DFT results

## Al2Au in P-3m1
GGA-PBEsol results
conventional cell volume (Z = 1): 50.06 Å³

## Ga5CuHf in P4/mmm
PET-OMat-S (machine-learned potential) results
volume of the unit cell: 119.9 Å³
number of formula units Z: 1
volume per atom: 17.13 Å³

## W4NbTa7 in Immm
r2SCAN+rVV10 results
unit cell volume: 409.0 Å³
number of atoms in the cell: 24
volume per atom: 17.04 Å³

## TaV2Ge6 in C222
HSE results
cell volume V (18 atoms): 266.9 Å³
volume per atom: 14.83 Å³

## Li2BrCl in P-4m2
r²SCAN results
cell volume: 90.56 Å³
number of formula units Z: 1

## AlCd2AgO4 in P2/m
GGA-PBE results
unit-cell volume: 99.66 Å³
number of atoms in the cell: 8

## Ge3Si2Te5 in Cm
r2SCAN+D4 results
unit cell volume: 544.8 Å³
number of formula units Z: 2

## InAlNb4Hf4 in Cmmm
GGA-PBEsol results
volume of the unit cell: 384.0 Å³
number of formula units Z: 2

## TiO2 in P3_221
GGA-PBEsol results
unit cell volume: 177.3 Å³
number of formula units Z: 3

## CsNdHf2O6 in P4/mmm
r²SCAN results
unit cell volume (Z = 1): 179.0 Å³
volume per atom: 17.90 Å³

## Bi2Ba2O7 in Imma
MACE-MPA-0 (machine-learned potential) results
volume of the conventional unit cell: 761.0 Å³
number of atoms in the cell: 44

## PdIr in R-3m
rSCAN results
unit cell volume (hexagonal axes, 6 atoms): 87.08 Å³